DFT results

PBEsol predicts that Ti3Cu2Al3 (space group P3m1, #156) has a lowest optical phonon at the zone centre (negative if imaginary) of 98.67 cm⁻¹.
HSE06+D3 gives 2H beta-gallium selenide a lowest optical phonon at the zone centre (negative if imaginary) of 10.30 cm⁻¹.
r2SCAN+D3(BJ)-ATM predicts that orthorhombic potassium niobate (+1.6% biaxial strain in the (010) plane) has a lowest optical phonon at the zone centre (negative if imaginary) of -180.2 cm⁻¹, a mean electronic relative permittivity of 4.907 and a long-wavelength refractive index (mean over directions) of 2.215. Experiment gives unstrained KNbO3 (Amm2) an electronic permittivity of 4.69 and a refractive index of 2.3.
PBEsol gives W2Mo4RuCu (space group Pmmm, #47) a lowest optical phonon at the zone centre (negative if imaginary) of 43.93 cm⁻¹.
PBEsol gives NaInHfF6 (space group P312, #149) a lowest optical phonon at the zone centre (negative if imaginary) of 50.29 cm⁻¹, a mean electronic relative permittivity of 2.405, a long-wavelength refractive index (mean over directions) of 1.551 and a birefringence (extraordinary less ordinary index) of 0.017.
MACE-MPA-0 (machine-learned potential) gives CoCu (space group Amm2, #38) a lowest optical phonon at the zone centre (negative if imaginary) of 116.0 cm⁻¹.
HSE06 predicts that CaCu2SiS4 (space group I-42m, #121) (+1.6% uniaxial strain along [100], other dimensions held) has a lowest optical phonon at the zone centre (negative if imaginary) of 69.64 cm⁻¹.
PBEsol predicts that MnCo (space group Pmma) (+1% biaxial strain in the (001) plane) has a lowest optical phonon at the zone centre (negative if imaginary) of 156.8 cm⁻¹.